La2CuAl7 in P4mm, tetragonal / r2SCAN (remark: metallic, and in good metals electrons carry most of the heat) / electronic thermal conductivity by Wiedemann Franz at 300 K 21 W/(m K) / bulk over shear modulus 1.55 / longitudinal sound speed 5.84 km/s / transverse sound speed 3.44 km/s / mean sound speed 3.82 km/s / Debye temperature 416 K / minimum lattice thermal conductivity 0.95 W/(m K)
berthierite (FeSb2S4) in Pnma, orthorhombic / MS2 / spin moment of Fe 0.00 μB
LaRh5SnP2 in P4/mmm / r2SCAN / nearest neighbours (Rh–P) 2.26 Å / nearest neighbours (Rh–Sn) 2.67 Å / nearest neighbours (La–Rh) 2.88 Å
YbFe(PO4)2 in C2/m, monoclinic / r2SCAN+U / hole mass (along b) 1.8 m_e / hole mass (at 20° from a) 2.2 m_e / hole mass (at 20° from the normal to the ab plane) 4.6 m_e
ordered Sr0.5Ca0.5Te in R-3m, rhombohedral / r2SCAN+rVV10 / rms displacement along one axis at 298 K (Sr) 0.107 Å / rms displacement along one axis at 298 K (Ca) 0.111 Å / rms displacement along one axis at 298 K (Te) 0.102 Å
Mo2S2SeTe, sheet / r2SCAN / computed band gap 1.44 eV
Ba3Bi2TeO9 in P-3c1, trigonal, mobile holes (h⁺) / HSE06+SOC / highest power factor over relaxation time (300 K) 17 ×10¹⁰ W/(m K² s) / highest power factor over relaxation time (600 K) 25 ×10¹⁰ W/(m K² s) / highest power factor over relaxation time (900 K) 29 ×10¹⁰ W/(m K² s)
P63/mmc Co(0001) on P63mc CuI(0001)B, fit 3 / r2SCAN+rVV10 with HSE06 band edges (remark: this method failed a lab check: a barrier's change between two metals on one substrate) / electron barrier 1.97 eV / hole barrier 0.626 eV
Ba3IrIn in P21/c, monoclinic / r2SCAN / states at the Fermi level per eV per atom of its element (Ba 5d) 0.63 / states at the Fermi level per eV per atom of its element (Ir 5d) 0.68 / states at the Fermi level per eV per atom of its element (In 5s) 0.021 / states at the Fermi level per eV per atom of its element (In 5p) 0.96
RbKAuP in Ama2, As substituting for P, 1 in 8 / LDA / computed widest gap near the Fermi level 0.832 eV / computed gap between filled and empty levels 0.832 eV
kyanite (Al2SiO5), H(i), in the growth that favours it most / r2SCAN with HSE06 band edges / formation energy with Fermi level at valence band top (charge +1) -2.05 eV / formation energy with Fermi level at valence band top (charge -1) 7.73 eV
C8H7F3O6PbS in P-1, triclinic / HSE06 / computed band gap 3.28 eV
Fe2VGa in Fm-3m, cubic / r2SCAN / net moment 0.00 μB per atom
Ag3NbTe2Se2 in Cmm2, orthorhombic / r2SCAN+rVV10 / vibrational free energy (50 K) 22 meV/atom / vibrational free energy (100 K) 15 meV/atom / vibrational free energy (200 K) -13 meV/atom / vibrational free energy (298 K) -52 meV/atom / vibrational free energy (600 K) -215 meV/atom / vibrational free energy (1000 K) -491 meV/atom
Ni4Sn3Sb in C2/c, monoclinic / SevenNet-l3i5 (machine-learned potential) / bulk modulus 114 GPa
Pd2PtAl3 in P4/mmm / PET-OMat-S (machine-learned potential) (remark: without LO-TO splitting) / top optical phonon 312 cm⁻¹
Y3Bi2Te in P-3m1, trigonal / r2SCAN+rVV10 / mean Bader basin volume (Y) 17.4 Å³ / mean Bader basin volume (Bi) 44.0 Å³ / mean Bader basin volume (Te) 42.4 Å³
sodium lanthanum titanate in Pmn21, orthorhombic / r2SCAN / energy above hull 23 meV/atom / cohesive energy 6.46 eV/atom / density 5.09 g/cm³
(0001) Ba2InAlO5 surface in P63/mmc, hexagonal, terminated by Al over 3 O, from the bulk band edges / r2SCAN / surface electron affinity 2.23 eV
V2PtGa in P4/mmm / r2SCAN / quadrupole coupling size (Ga) 18.5 MHz / highest NQR line (Ga) 9.24 MHz
SrSc2SiO6 in C2/c / r2SCAN / net moment 0.00 μB per atom
calcium zinc phosphate in P-1, triclinic / r2SCAN / rms displacement at 298 K (Ca, a) 0.098 Å / rms displacement at 298 K (Ca, b) 0.093 Å / rms displacement at 298 K (Ca, c) 0.084 Å / rms displacement at 298 K (Zn, a) 0.095 Å / rms displacement at 298 K (Zn, b) 0.093 Å / rms displacement at 298 K (Zn, c) 0.097 Å
Sc2GeS4 in Pnma, orthorhombic / r2SCAN / electron mass (along b) 0.74 m_e / electron mass (along a) 0.85 m_e / electron mass (along c) 0.97 m_e
melt-quenched amorphous Te64As27Ge9 / HSE06 (remark: a learned potential made the glass) / computed gap without tail states 1.335 eV
Mg2ZnCd3Se3Te3 in Cm, monoclinic / LDA / hole mass (harmonic mean over directions) 0.173 m_e
zincblende beryllia / r2SCAN (remark: without LO-TO splitting) / top optical phonon 701 cm⁻¹ [experimental value: BeO (bromellite, P63mc): highest zone-centre phonon = 1097 cm⁻¹ (Raman)]
La2Mg6Sn3 in P-62m, hexagonal / r2SCAN (remark: metallic, and in good metals electrons carry most of the heat) / bulk over shear modulus 1.44 / longitudinal sound speed 4.62 km/s / transverse sound speed 2.78 km/s / mean sound speed 3.07 km/s / Debye temperature 307 K / minimum lattice thermal conductivity 0.64 W/(m K)
spinel MnV2O4 / r2SCANh / computed band gap 1.70 eV
Ca3Pt8Ge in R3m, rhombohedral / r2SCAN / unscreened plasma energy of free electrons 3.66 eV / least unscreened plasma energy over polarisations 3.55 eV / plasmonic quality −ε1/ε2 at 633 nm 0.00 / sunlight absorbed by an opaque piece 41 % / daylight through a 10 nm film 21 % / width of hyperbolic range 0.00 eV
Y2ZnSb4 in P-4m2, tetragonal / r2SCAN+rVV10 / shear modulus 33.8 GPa / Young's modulus 86.5 GPa / Poisson ratio 0.28 / density 6.66 g/cm³ / hydrostatic bulk modulus 62.7 GPa / universal anisotropy index 0.90
PbHfO3 in Pbam / r2SCAN / bulk modulus 135 GPa [experimental value: bulk modulus = 142 GPa (orthorhombic perovskite)]
ZnFeF4 in Cmmm, orthorhombic, start: r²SCAN+U / G₀W₀@r2SCAN+U / band gap by G0W0 from r2SCAN+U 4.10 eV / least direct gap within one spin by G0W0 from r2SCAN+U 4.48 eV / splitting of the conduction edge between the spins by G0W0 from r2SCAN+U 0.00 eV / splitting of the valence edge between the spins by G0W0 from r2SCAN+U 0.00 eV